At the DFT (r2SCAN) level, LiCdInO3 [Imm2] shows a ρ of 6.63 g cm⁻³, an energy above the convex hull of competing phases of 28 meV per atom and an E_coh of 3.95 eV per atom.
At the DFT (PBE) level, Pt5InAs [P4/mmm] shows a ρ of 16.42 g cm⁻³, an E_coh of 5.04 eV per atom and a DOS(E_F) of 0.15 per eV per atom.
According to DFT (r2SCAN), Tl2SnF6 [P-3m1] has a ρ of 7.02 g cm⁻³, an energy above the convex hull of competing phases of -56 meV per atom and an E_coh of 3.88 eV per atom.
According to DFT (r2SCAN), LiZn4N3 [Imm2] has a ρ of 5.87 g cm⁻³, an energy above the convex hull of competing phases of 96 meV per atom and an E_coh of 2.80 eV per atom.
At the vdW-DF3-opt2 level, YGaCl [P-3m1] shows a ρ of 4.50 g cm⁻³, an energy above the convex hull of competing phases of 2 meV per atom and a DOS(E_F) of 0.19 per eV per atom.
According to DFT (r2SCAN), BiOsTcO6 [P-31c] has a ρ of 8.38 g cm⁻³, an energy above the convex hull of competing phases of 34 meV per atom and an E_coh of 5.09 eV per atom.
According to r²SCAN+rVV10, Ge2TeSe [R3m] has a ρ of 5.84 g cm⁻³ and an E_coh of 3.43 eV per atom.
At the DFT (r2SCAN) level, Rb3Mn5O12 [P-1] shows a ρ of 4.32 g cm⁻³, an E_coh of 4.57 eV per atom and a DOS(E_F) of 0.07 per eV per atom.
According to DFT (PBE), AgPdF6 [P-1] has a ρ of 4.66 g cm⁻³, an energy above the convex hull of competing phases of -58 meV per atom and an E_coh of 2.88 eV per atom.
At the DFT (r2SCAN) level, CaRh6Sb4 [P-6m2] shows a ρ of 9.54 g cm⁻³, an energy above the convex hull of competing phases of -15 meV per atom, an E_coh of 4.70 eV per atom and a DOS(E_F) of 0.49 per eV per atom.
According to DFT (r2SCAN), H2Si2O3 [I213] has a ρ of 1.13 g cm⁻³, an energy above the convex hull of competing phases of 36 meV per atom and an E_coh of 5.13 eV per atom. In the lab, H2Si2O3 (R-3) shows a density of 1.88 g/cm³ (293 K).
At the r²SCAN+U level, Cs4Mn2F11 [I4mm] shows a ρ of 3.98 g cm⁻³ and an energy above the convex hull of competing phases of 20 meV per atom.
At the DFT (r2SCAN) level, LiTl2BiF6 [Fm-3m] shows a ρ of 7.59 g cm⁻³, an energy above the convex hull of competing phases of 55 meV per atom and an E_coh of 3.70 eV per atom.
According to DFT (r2SCAN), KCoFeS2 [I-4m2] has a ρ of 3.87 g cm⁻³, an energy above the convex hull of competing phases of 57 meV per atom, an E_coh of 4.01 eV per atom and a DOS(E_F) of 0.43 per eV per atom.
According to r²SCAN+rVV10, CsSn(OH)3 [R3] has a ρ of 3.05 g cm⁻³ and an E_coh of 3.74 eV per atom.
According to rev-vdW-DF2, KNa3H4 [Pm-3m] has a ρ of 1.42 g cm⁻³ and an energy above the convex hull of competing phases of 47 meV per atom.
At the DFT (r2SCAN) level, Ni2TiIrO6 [R3] shows a ρ of 7.50 g cm⁻³, an E_coh of 5.49 eV per atom and a DOS(E_F) of 0.346 per eV per atom.
At the DFT (r2SCAN) level, NaEuO2 [R-3m] shows a ρ of 5.93 g cm⁻³ and an E_coh of 4.80 eV per atom.
At the r²SCAN+rVV10 level, Li2SnGeS4 [Cm] shows a ρ of 3.28 g cm⁻³ and an E_coh of 3.77 eV per atom.
According to DFT (r2SCAN), ScTiNi2Si2 [Pmn21] has a ρ of 5.33 g cm⁻³, an energy above the convex hull of competing phases of 47 meV per atom, an E_coh of 5.40 eV per atom and a DOS(E_F) of 0.62 per eV per atom.
According to hybrid DFT (HSE06), Be3MnTe4 [I-42m] has a ρ of 4.98 g cm⁻³.
According to DFT (r2SCAN), Au3TaS4 [P-43m] has a ρ of 7.15 g cm⁻³, an energy above the convex hull of competing phases of 133 meV per atom and an E_coh of 4.15 eV per atom.
According to hybrid DFT (HSE06), Na4Li11Nb5O20 [Pmn21] has a ρ of 3.21 g cm⁻³ and an energy above the convex hull of competing phases of 13 meV per atom.
At the DFT (PBEsol) level, MgRhH3 [Pm-3m] shows a ρ of 5.17 g cm⁻³ and a DOS(E_F) of 0.13 per eV per atom.
According to DFT (r2SCAN), Mg3Cr2ReO8 [P-4m2] has a ρ of 5.78 g cm⁻³, an energy above the convex hull of competing phases of 263 meV per atom and an E_coh of 5.28 eV per atom.
At the DFT (r2SCAN) level, BaY2NiO5 [Immm] shows a ρ of 6.15 g cm⁻³, an energy above the convex hull of competing phases of 12 meV per atom and an E_coh of 6.29 eV per atom.
At the DFT (r2SCAN) level, GdCrNiB6 [Imm2] shows a ρ of 6.71 g cm⁻³, an energy above the convex hull of competing phases of 52 meV per atom, an E_coh of 5.95 eV per atom and a DOS(E_F) of 0.22 per eV per atom.
According to DFT (r2SCAN), CaLu3Mg2Ga3 [Amm2] has a ρ of 6.68 g cm⁻³, an energy above the convex hull of competing phases of 74 meV per atom, an E_coh of 3.43 eV per atom and a DOS(E_F) of 0.23 per eV per atom.
At the DFT (PBE) level, LiSi2BO6 [C2] shows a ρ of 2.53 g cm⁻³, an energy above the convex hull of competing phases of 37 meV per atom and an E_coh of 6.17 eV per atom.
According to r²SCAN+rVV10, Ba2HgO3 [R-3m] has a ρ of 6.49 g cm⁻³, an energy above the convex hull of competing phases of 7 meV per atom and an E_coh of 4.42 eV per atom.
At the r²SCAN+rVV10 level, Li2HfI6 [P-31m] shows a ρ of 5.19 g cm⁻³ and an E_coh of 3.27 eV per atom.
At the r²SCAN+U level, La2MnPtO6 [P21/c] shows a ρ of 8.00 g cm⁻³.